tetragonal Ag2MgSnS4 (silver magnesium tin sulfide) (I-4) by DFT (r2SCAN) → volume at 300 K 24.08 Å³/atom, density at 300 K 4.20 g/cm³, static bulk modulus 57 GPa, bulk modulus at 0 K 56 GPa, bulk modulus at 300 K 55 GPa, heat capacity at constant pressure at 300 K 183.2 J/(mol K)
cubic ordered In0.25Ga0.75Sb (P-43m) by r2SCAN+rVV10 → volume at 300 K 30.15 Å³/atom, density at 300 K 5.58 g/cm³, static bulk modulus 53 GPa, bulk modulus at 0 K 52 GPa, bulk modulus at 300 K 51 GPa, heat capacity at constant pressure at 300 K 48.0 J/(mol K)